First-principles data

crystal & functional & remark & valence band discontinuity ΔEv (positive if higher in the film) [eV] & conduction band discontinuity ΔEc (positive if higher in the film) [eV] \\
\hline
cubic GaP(110)/hexagonal BN(0001) heterojunction & r²SCAN+rVV10 with HSE06 band edges & - & 1.14 & -2.17 \\
M'-type GdTaO4(001)/hexagonal WSe2(0001) heterojunction & r²SCAN+rVV10 with HSE06 band edges & 4f levels left out & -3.19 & 0.999 \\
orthorhombic CaNb2O4(100)/cubic RuSe2(100) heterojunction & r²SCAN+rVV10 with HSE06 band edges & - & 0.80 & 1.67 \\
tetragonal MgSiAs2(101)/cubic InP(110) heterojunction & r²SCAN+rVV10 with HSE06 band edges & - & 0.256 & 0.631 \\
orthorhombic BaSiN2(010)/pyrochlore-type La2Zr2O7(110) heterojunction & r²SCAN+rVV10 with HSE06 band edges & - & 3.11 & 1.70 \\
tetragonal Ba3SiO5(001)/t-ZrO2(001) heterojunction & r²SCAN+rVV10 with HSE06 band edges & - & 2.23 & 1.47 \\
half-Heusler ZrCoBi(110)/monoclinic As2Se3(010) heterojunction & r²SCAN+rVV10 with HSE06 band edges & - & 0.528 & -0.141 \\
cubic Rb2PbCl6(100)/HfO2(010) (Pbca) heterojunction & r²SCAN+rVV10 with HSE06 band edges & - & -0.222 & -3.95 \\
cubic CaO(100)/trigonal Sm2O2S(0001) heterojunction & r²SCAN+rVV10 with HSE06 band edges & 4f levels left out & -0.21 & 1.17 \\
P-4m2 AlGaAs2(112) [zincblende (110)] on Fd-3m Si(110), fit 3 & r²SCAN+rVV10 with dielectric-dependent hybrid r²SCAN band edges & not checked against measurements & -0.28 & 0.47 \\
rhombohedral InBO3(10-11)/HfO2(010) (Pbca) heterojunction & r²SCAN+rVV10 with HSE06 band edges & - & 0.03 & -1.22 \\
I-42d AgAlTe2(101) on P63mc ZnO(11-20) & r²SCAN+rVV10 with HSE06 band edges & - & 1.30 & 0.742 \\